Calculated properties

| compound | symmetry | method | result |
|---|---|---|---|
| Co4NiPt | P6/mmm | DFT-r2SCAN | site-resolved magnetic moment (Co) 2.10 Bohr magnetons; site-resolved magnetic moment (Ni) 0.84 Bohr magnetons; site-resolved magnetic moment (Pt) 0.38 Bohr magnetons |
| RbNaPuCl6 | P-31c | r2SCAN+rVV10 | site-resolved magnetic moment (Pu) 3.85 Bohr magnetons |
| V6Mn5Fe | Immm | DFT-r2SCAN | site-resolved magnetic moment (Fe) 2.60 Bohr magnetons |
| La3Cu2AmO8 | P4mm | DFT-r2SCAN | site-resolved magnetic moment (Am) 5.15 Bohr magnetons |
| PuCl4 | P2/c | r2SCAN+rVV10 | site-resolved magnetic moment (Pu) 3.80 Bohr magnetons |
| Sc2TiZn6 | P6/mmm | DFT-r2SCAN | site-resolved magnetic moment (Sc) 0.06 Bohr magnetons; site-resolved magnetic moment (Ti) 0.81 Bohr magnetons |
| CoV3(PO4)4 | P1 | r2SCAN+U | site-resolved magnetic moment (Co) -2.57 Bohr magnetons |
| FrVO(PO4) | P2_12_12_1 | r2SCAN+U | site-resolved magnetic moment (V) 0.71 Bohr magnetons |